F₂HISi (P2₁) | r2SCAN+D4 | net moment: 0.00 μB/formula unit
BNTi (Cmcm) | r²SCAN | total spin moment per formula unit: 0.00 μB
Pt2HfSi (P63/mmc) | r²SCAN | total magnetic moment: 0.00 μB/formula unit
VCo2Si (Fm-3m) | HSE06 | M_tot per f.u.: 3.0 μ_B